{"compound": "V2RuIr", "space_group": "Amm2", "method": "r2SCAN", "V 3d electron count per atom (filled states)": 3.8, "centre of gravity of the occupied V 3d states with respect to the Fermi energy [eV]": -2.33, "Ru 4d electron count per atom (filled states)": 7.3, "centre of gravity of the occupied Ru 4d states with respect to the Fermi energy [eV]": -2.93, "Ir 5d electron count per atom (filled states)": 7.9, "centre of gravity of the occupied Ir 5d states with respect to the Fermi energy [eV]": -3.73}
{"compound": "AmTiSiO5", "space_group": "Cc, No. 9", "method": "r²SCAN+U", "density of states effective mass for electrons [m₀]": 22, "effective density of states in the conduction band at room temperature [per cm³]": 2.6e+21, "gap to the next-higher conduction band in the same spin channel [eV]": 1.02, "hole effective mass [m₀]": 13, "hole density-of-states effective mass [m₀]": 14, "effective DOS Nv (T = 300 K) [per cm³]": 1.3e+21}
{"compound": "TlDyTe2", "space_group": "R-3m", "method": "r²SCAN+rVV10", "EFG Vzz (Tl) [×10²¹ V/m²]": -3.27, "quadrupole asymmetry parameter for thallium": 0.00, "EFG Vzz (Te) [×10²¹ V/m²]": 3.51, "quadrupole asymmetry parameter for tellurium": 0.00}
{"compound": "InGaAlBSb4", "space_group": "I-4, No. 82", "method": "PET-OMAD-S (machine-learned potential)", "lowest optical phonon frequency at Γ (imaginary shown as negative) [cm^-1]": 58.73}
{"compound": "CaIrO4", "space_group": "P21/c", "system": "(010) surface, 10.3 Å film", "method": "r²SCAN+D3(BJ)-ATM", "CBM depth below vacuum [eV]": 4.99}
{"compound": "BiSbS3", "space_group": "Pnma, No. 62", "method": "r²SCAN+rVV10", "F_vib(50 K) [meV/atom]": 28, "F_vib(100 K) [meV/atom]": 22, "F_vib(200 K) [meV/atom]": 0.0, "F_vib(298 K) [meV/atom]": -34, "F_vib(600 K) [meV/atom]": -181, "F_vib(1000 K) [meV/atom]": -435}
{"compound": "Sc6MnNi", "space_group": "P-4, No. 81", "method": "r2SCAN", "ρ [g/cm^3]": 3.73, "decomposition energy (negative if stable) [meV/atom]": 87, "atomization energy per atom [eV/atom]": 4.07, "total density of states (TDOS) at EF [per eV per atom]": 0.97}
{"compound": "CaMg7Al5", "space_group": "Imm2, No. 44", "method": "r2SCAN", "C11 [GPa]": 95.2, "C12 [GPa]": 35.0, "C13 [GPa]": 28.8, "C22 [GPa]": 97.6, "C23 [GPa]": 22.5, "C33 [GPa]": 98.2}